DFT results

Formula; Symmetry; System; Method; Computed band gap [eV]
orthorhombic Sr2YCo2GaO7; #46; -; HSE06; 2.91
rhombohedral Ca2AsI(11-20) slab; #166; thickness t = 4.3 Å; AM05; 2.00